Reported measurements

compound	Sommerfeld coefficient (measured) [mJ/(mol K²)]
YbFe4P12 (Im-3, filled skutterudite, approximate, C/T diverges below about 8 K)	299
Fe	5
Nb0.25V0.75	8.8
V2AsC (MAX phase)	12
Cu	0.69
YbPd2Si2 (I4/mmm, ThCr2Si2 type)	203
Cu	0.68
UPt2Ge2 (P4/nmm, CaBe2Ge2 type, low-temperature C/T, below 2 K or extrapolated to 0 K)	14
UIr2	52
Mg2Si0.3Sn0.7 (1.7e+20 carriers per cm³, n-type, Sb-doped (y = 0.01))	0.55
USn3	171
CePt4In (value reached at low temperature)	1750
Nb0.7Ru0.3	1.6
Nb0.75V0.25	7.7
UMn2Ge2 (I4/mmm, ThCr2Si2 type)	30
Nb0.9844Ta0.0156	7.9